Computed values

- AuGaNb in P6₃/mmc: r2SCAN compression modulus 172 GPa
- HfTiNb2 in F-43m: r2SCAN compression modulus 128 GPa
- Li3Ti4Pt4In3Sn in R3m: r²SCAN+rVV10 compression modulus 141 GPa
- AgCuIn₂Se₂Te₂ in C2: r²SCAN+rVV10 compression modulus 53 GPa